Computed values

Within r2SCAN, a small hole polaron in InGa₂N₃ [Cmc2₁] (remark: no self-trapped carrier was found) is found to have a trapping energy of 0.00 eV. A small hole polaron in Mg₃ZnO₄ [Cmmm] was studied in r2SCAN, where its trapping energy equals 0.63 eV, its level above valence band equals 1.51 eV, its distortion energy equals 0.88 eV and its hopping barrier equals 0.20 eV. Within r2SCAN, a self-trapped electron in Ba4Nb2O9 [P63/m] is found to have a trapping energy of 0.71 eV, a level below conduction band of 1.81 eV and a distortion energy of 1.10 eV. Within r2SCAN, a self-trapped electron in ZnO [F-43m] (remark: no self-trapped carrier was found) is found to have a trapping energy of 0.00 eV. Within r2SCAN+rVV10, a self-trapped hole in Rb2TbScTe4 [P2/m] (remark: no self-trapped carrier was found) is found to have a trapping energy of 0.00 eV. Within r2SCAN, a small hole polaron in Ba₃AlF₉ [Pnma] is found to have a trapping energy of 1.40 eV, a level above valence band of 3.56 eV, a distortion energy of 2.16 eV and a hopping barrier of 0.68 eV. Within r2SCAN+rVV10, a small hole polaron in Rb₂S₂ [P6̄2m] is found to have a trapping energy of 0.39 eV, a level above valence band of 0.95 eV, a distortion energy of 0.56 eV and a hopping barrier of 0.13 eV. Within r2SCAN+rVV10, an electron trapped by its own lattice distortion in beta-NaFeO2-type LiInSe₂ (remark: no self-trapped carrier was found) is found to have a trapping energy of 0.00 eV. A self-trapped hole in MgCd2ZnO4 [Imma] was studied in r2SCAN (remark: no self-trapped carrier was found), where its trapping energy equals 0.00 eV. An electron trapped by its own lattice distortion in YNiSb [F4̄3m] was studied in r2SCAN (remark: no self-trapped carrier was found), where its trapping energy equals 0.00 eV. Within r2SCAN+rVV10, an electron trapped by its own lattice distortion in Ra₂SrSe₃ [P3̄m1] (remark: no self-trapped carrier was found) is found to have a trapping energy of 0.00 eV. A small hole polaron in Li₂CdSnS₄ [Pmn2₁] was studied in r2SCAN, where its trapping energy equals 0.11 eV, its level above valence band equals 0.77 eV and its distortion energy equals 0.66 eV.